DFT results

Compound	Symmetry	Case	Theory	Result
Ba2PdPt2	Immm, #71	-	r²SCAN	unscreened free-electron (Drude) plasma energy 2.14 eV; lowest principal unscreened plasma frequency 1.53 eV; energy of the lowest plasmon mode 21.75 eV; solar-weighted absorptance of an optically thick sample 53 %; daylight transmission at 10 nm thickness 36 %; spectral width of the hyperbolic regime 0.00 eV
Li4PbMnO6	C2, #5	-	r2SCAN+U	Curie–Weiss θ -32 K
Ag3PS4	Pmn21, #31	XPS P 2p3/2 signal	HSE	core-electron binding energy (CEBE) measured from the VB top 131.14 eV
SrAg3Zn	P63/mmc, #194	-	r²SCAN	n(Ag 4d) per atom summed over filled states 9.9; E_F-referenced center of mass of the occupied Ag 4d partial DOS -4.96 eV; n(Zn 3d) per atom summed over filled states 10; E_F-referenced center of mass of the occupied Zn 3d partial DOS -7.55 eV